DFT results

When BiPdYb (space group #216) is calculated with r2SCAN+rVV10, the theoretical density is 11 g cm⁻³.
We ran PET-OMat-S (machine-learned potential) on Mn2As (dimanganese arsenide) (space group #129) (with the lattice vectors of Mn2Sb) and found that its frequency of the lowest Γ-point optical mode (negative values denote imaginary frequencies) is 73.67 cm^-1.
When Al3BaMg9 (space group #12) is calculated with r²SCAN, the width of the photon-energy range with hyperbolic dispersion is 0.00 eV and the interband ε2 averaged over 800–2500 nm is 69.
We ran r²SCAN on La5O12Pd2 (space group #12) and found that its average on-site harmonic force constant for lanthanum is 173 N/m, its average on-site harmonic force constant for palladium is 559 N/m and its average on-site harmonic force constant for oxygen is 148 N/m.